Calculated properties

According to r2SCAN+rVV10, the Ge₂O₃(0001) surface (R-3) (Ge-terminated, with 3 O beneath, from the bulk band edges) has an E_vac − E_VBM of 5.70 eV.

According to DFT-LDA, HfV₃S₆ (R-3) has a theoretical band-gap energy of 0.42 eV.

According to r2SCAN and HSE06, Ag₂MgZr₂F₁₄ (C2/m) has an electronic part of the relative permittivity (ε_el) of 2.56, an ε_ionic of 5.32, a real part of the refractive index of 1.60, a birefringence of 0.211, a sub-bandgap reflectance of 0.053 and an electronic contribution to the polarizability of 22.2 Å³ per formula unit.

According to r2SCAN meta-GGA, Zn2TeS (P-4m2) has a maximum squared thickness-shear coupling factor of 0.0 %, a maximum clamped-film piezoelectric constant e_31,f of 0.05 C m⁻² and a maximum energy harvesting figure of merit of 0.03 GPa.

According to r2SCAN meta-GGA, PrPdHg (P-62m) has a resistivity–mean free path product along the worst axis of 24.0 ×10⁻¹⁶ Ω m².

According to r2SCAN+rVV10, CuInSe₂ (110) [I-42d] grown on AlInAs₂ (100) [P-4m2] [zincblende (110)] has an ideal work of separation of 1.44 J/m^2, a shortest interatomic distance across the interface of 2.36 Å and an interface dipole barrier of -0.03 eV.

At the r2SCAN meta-GGA level, the AgCdAuGeTe₄(121) surface (I-4) shows a surface energy σ of 0.28 J/m^2.

According to r2SCAN meta-GGA, Sc₅Ir₄In (P4/mmm) has a distance between the nearest scandium and iridium atoms of 2.76 Å and a nearest-neighbour spacing d(In–In) of 3.15 Å.

According to SCAN+rVV10, Ba₂Sr₂Ti₂Se₅S₃ (P1) (remark: doubtful: it includes the strain energy of another functional's geometry) has a ΔH_f of -1.98 eV atom⁻¹.

At the r2SCAN+rVV10 level, Rb₂MgPo₂ (Ibam) shows an EFG tensor eigenvalue V_zz for Rb of -1.64 ×10²¹ V/m², an asymmetry parameter η of the Rb EFG tensor of 0.33, a magnitude of the Rb quadrupole coupling constant of 5.28 MHz, a highest pure quadrupole resonance frequency of rubidium of 2.69 MHz, an EFG tensor eigenvalue V_zz for Mg of -0.28 ×10²¹ V/m² and an asymmetry parameter η of the Mg EFG tensor of 0.38.

At the r2SCAN meta-GGA level, Y₆SnAs₂S₃ (C2/m) shows an EFG tensor eigenvalue V_zz for Sn of 3.19 ×10²¹ V/m², an asymmetry parameter η of the Sn EFG tensor of 0.44, an EFG tensor eigenvalue V_zz for As of 2.08 ×10²¹ V/m², an asymmetry parameter η of the As EFG tensor of 0.18, a magnitude of the As quadrupole coupling constant of 15.6 MHz and a highest pure quadrupole resonance frequency of arsenic of 7.86 MHz.

According to r2SCAN meta-GGA, Ba₂Pd₃P₃ (Immm) has a nearest-neighbour spacing d(P–P) of 2.30 Å, a distance between the nearest palladium and phosphorus atoms of 2.47 Å, a distance between the nearest barium and palladium atoms of 3.23 Å and a distance between the nearest barium and phosphorus atoms of 3.27 Å.

At the r2SCAN+rVV10 level, amorphous La₁₅Hf₁₂.₄Al₁₀.₁O₆₂.₅ (remark: a learned potential made the glass) shows an electronic contribution to the dielectric constant of 3.90 and a static dielectric constant (electronic + ionic) of 21.3.

According to MN15-L, SbPOCl₈ (Pnma) has a theoretical minimum vertical band gap of 2.925 eV.

According to r2SCAN meta-GGA, Rb₅Zr₂F₁₃ (C2/m) has a ΔH_f of -3.60 eV atom⁻¹.

According to r2SCAN meta-GGA, ZrNbN₂ (P6₃/mmc) has a volume per atom of 11.3 Å3/atom.

According to r2SCAN meta-GGA, TlCuTcF₆ (P312) has a volume per atom of 17.7 Å3/atom.

According to r2SCAN+rVV10, BaTiTe3 (C2221) has a distance between the nearest titanium and tellurium atoms of 2.64 Å and a distance between the nearest barium and tellurium atoms of 3.72 Å.

According to r2SCAN meta-GGA, CaLa₂ZrO₆ (R-3) has an electronic part of the relative permittivity (ε_el) of 4.28, an ε_ionic of 51.8, a real part of the refractive index of 2.07, a birefringence of 0.058, a sub-bandgap reflectance of 0.121 and an electronic contribution to the polarizability of 18.5 Å³ per formula unit.

According to HSE12s, WMo₅N₃ (P3m1) has a volume per atom of 11.7 Å3/atom.

At the r2SCAN+rVV10 level, francisite-type BiCu₃O₂(SeO₃)₂Br shows a B_0 of 70 GPa.

According to r2SCAN+rVV10, Mg2In5Bi5 (C2/m) has a real part of the relative permittivity at 633 nm of -14 and an optical dielectric constant (imaginary part, 633 nm) of 35.

At the r2SCAN shifted to the HSE06 gap level, alpha-ZnP₂O₆ shows a RI at 589 nm (5° from the c axis) of 1.63, a refractive index along the b axis at 589 nm of 1.66 and a n (λ = 589 nm, E nearly ⊥ bc) of 1.67. In the lab, ZnP2O6 (amorphous) shows a refractive index of 1.526 (at 546.06 nm, melt-quenched glass).

According to r2SCAN meta-GGA, η-Ti₃N₂ has an elastic modulus c11 of 439 GPa, an elastic modulus c12 of 95.6 GPa, an elastic modulus c13 of 116 GPa, an elastic modulus c33 of 443 GPa, an elastic modulus c44 of 105 GPa and an elastic modulus c14 of -34.8 GPa.

According to HSE06+SOC, BaCdGe (P6₃/mmc) has a Seebeck coefficient α at room temperature without doping of -10 uV/K, a Seebeck coefficient α at 600 K without doping of 1 uV/K and a Seebeck coefficient α at 900 K without doping of 7 uV/K.

At the r2SCAN meta-GGA level, Sr₂AgAu (P2₁/m) shows an elastic modulus c11 of 55.4 GPa, an elastic modulus c12 of 27.7 GPa, an elastic modulus c13 of 23.2 GPa, an elastic modulus c22 of 60.3 GPa, an elastic modulus c23 of 29.7 GPa and an elastic modulus c33 of 51.9 GPa.

At the r2SCAN meta-GGA level, YPt₃Zn₂ (P6₃/mmc) shows a B_0 of 148 GPa.

At the AM05 level, Ti₃Ru₂Ga (P4/mmm) shows a density of states within about 0.2 eV of the Fermi energy of 0.667 states/eV per atom.

According to r2SCAN meta-GGA, Ti₅As₂S (Pbam) has a ħω_p (intraband, unscreened) of 2.42 eV, a minimum unscreened plasma energy over polarizations of 2.22 eV, a position of the lowest plasmon resonance of 20.14 eV, a plasmonic quality factor −ε_1/ε_2 at 633 nm of 0.02, a solar absorptance of an opaque sample of 42 % and a fraction of daylight transmitted by a 10-nm-thick film of 22 %.

At the r2SCAN meta-GGA level, Ba₅In₂Ge (I4/mcm) shows a net magnetization of 0.21 μB per atom.

At the r2SCAN+rVV10 level, SrCaAg2Sb2 (P-3m1) shows an energy above hull (E_hull) of 10 meV atom⁻¹, an atomisation energy per atom of 3.51 eV atom⁻¹, a ρ of 6.12 g/cm3 and a formation enthalpy with spin-orbit coupling of -0.828 eV atom⁻¹.

According to HSE06 hybrid DFT, CuPdBr4 (C2/m) has a theoretical band-gap energy of 1.94 eV.